Computed values

formula, space group, theory, remark, result
Sc3As2Se, C2/c, r²SCAN, -, unit cell volume (24 atoms) 492.9 Å³; volume per atom 20.54 Å³
La2Ni2AsP, P-6m2, r²SCAN, -, volume of the conventional unit cell 119.2 Å³; number of formula units Z 1
Au₄BiIn₂P, "I4/mmm, tetragonal", HSE, doubtful: it relaxed to a cell whose proportions differ from the given one's by over 8%, unit-cell volume (16 atoms) 355.2 Å³
Mg₄NaSb₃, "R-3m, rhombohedral", PET-MAD-S 1.6+D3(BJ) (machine-learned potential), -, "unit cell volume (hexagonal axes, 24 atoms) 652.9 Å³; volume per atom 27.20 Å³"
CuPt₄Sn, "C2/m, monoclinic", r²SCAN, -, cell volume V 187.0 Å³; number of formula units Z 2
BaBrO₆Rh, "P312, trigonal", MS2, -, cell volume V (9 atoms) 130.8 Å³; volume per atom 14.53 Å³
Hf8ZrTi3N4, C2/m, PET-MAD-S 1.6 (machine-learned potential), -, cell volume V 527.9 Å³; number of formula units Z 2
O₄TaTl, "P2/c, monoclinic", r²SCAN, -, cell volume V 154.8 Å³; number of formula units Z 2
RhZn2, I41/amd, r²SCAN, -, unit-cell volume (Z = 8) 325.2 Å³
Cs3TlF4, R3m, r²SCAN, -, "unit cell volume (hexagonal axes, Z = 3) 632.1 Å³"
BiSbTe3, Cm, PBE+D3(BJ), -, unit cell volume (10 atoms) 323.4 Å³
BeAl2SiN4, Pc, HSE, -, conventional cell volume 148.8 Å³; number of atoms in the cell 16; volume per atom 9.300 Å³